Simulation summary

Formula	Symmetry	Functional	Remark	Result
La2Rh5Te3	#115	r2SCAN meta-GGA	-	maximum on-site magnetic moment 0.78 μB; Js 0.15 T; absolute DOS spin polarization at EF 17 %; ferromagnetic stabilization energy relative to the lowest competing magnetic order 1 meV per magnetic atom
Ho3FeAl3Si2	#189	DFT (PBE)	4f moments left out	maximum on-site magnetic moment 0.94 μB; Js 0.00 T; absolute DOS spin polarization at EF 0.0 %; ferromagnetic stabilization energy relative to the lowest competing magnetic order -13 meV per magnetic atom
La2CoCrO6	#14	HSE06 hybrid DFT	-	maximum on-site magnetic moment 2.41 μB; Js 0.31 T
MnCoIrGe	#129	r2SCAN meta-GGA	-	maximum on-site magnetic moment 3.49 μB; Js 1.14 T; absolute DOS spin polarization at EF 91 %; ferromagnetic stabilization energy relative to the lowest competing magnetic order 76 meV per magnetic atom
MgIrF7	#74	r2SCAN meta-GGA	-	maximum on-site magnetic moment 0.86 μB; Js 0.00 T; ferromagnetic stabilization energy relative to the lowest competing magnetic order -2.1 meV per magnetic atom
Fe3Zn	P63/mmc	r2SCAN meta-GGA	-	maximum on-site magnetic moment 2.74 μB; Js 1.86 T; absolute DOS spin polarization at EF 68 %; ferromagnetic stabilization energy relative to the lowest competing magnetic order 58.7 meV per magnetic atom
La4As3	#166	DFT (PBE)	-	maximum on-site magnetic moment 0.27 μB; Js 0.00 T; absolute DOS spin polarization at EF 0.0 %; ferromagnetic stabilization energy relative to the lowest competing magnetic order -4 meV per magnetic atom
Li2FeOSe	#139	r2SCAN meta-GGA	-	maximum on-site magnetic moment 3.12 μB; Js 0.00 T; ferromagnetic stabilization energy relative to the lowest competing magnetic order -76 meV per magnetic atom
FeCo2NiAl2	#164	r2SCAN meta-GGA	-	maximum on-site magnetic moment 3.08 μB; Js 1.00 T; absolute DOS spin polarization at EF 100 %; ferromagnetic stabilization energy relative to the lowest competing magnetic order 42 meV per magnetic atom
1T-Li2NiO2	-	r2SCAN meta-GGA	-	maximum on-site magnetic moment 1.63 μB; Js 0.00 T; ferromagnetic stabilization energy relative to the lowest competing magnetic order -1 meV per magnetic atom
Lu2NiIn	#225	r2SCAN meta-GGA	-	maximum on-site magnetic moment 0.57 μB; Js 0.00 T; absolute DOS spin polarization at EF 0.0 %; ferromagnetic stabilization energy relative to the lowest competing magnetic order -18.8 meV per magnetic atom
Cu2CrCl5	#8	DFT (PBE)	-	maximum on-site magnetic moment 2.81 μB; Js 0.20 T; ferromagnetic stabilization energy relative to the lowest competing magnetic order 2 meV per magnetic atom